DFT results

glaserite-type Na₂BaMg(PO₄)₂ (P3̄m1)
functional: HSE06
net magnetization: 0.00 Bohr magnetons per atom

YCd(CO3)2 (R-3)
functional: r2SCAN
remark: the magnetic order is undecided
net magnetization: 0.06 Bohr magnetons per atom

LiBC2O6 (C2)
functional: r²SCAN+D4
net magnetization: 0.00 Bohr magnetons per atom

Hf2F (R-3m)
functional: r²SCAN+rVV10
net magnetization: 0.00 Bohr magnetons per atom

tetragonal NaMn₂AlTe₄ (I4̄2m)
functional: r²SCAN+rVV10
net magnetization: 0.00 Bohr magnetons per atom

orthorhombic TcCoB₂ (Pnma)
functional: r2SCAN
net magnetization: 0.00 Bohr magnetons per atom

RhCo7 (C2/m), +2% uniaxial strain along [001], other dimensions held
functional: PBEsol
net magnetization: 1.55 Bohr magnetons per atom

monoclinic KLiMnO₂ (C2/m)
functional: r2SCAN
net magnetization: 0.00 Bohr magnetons per atom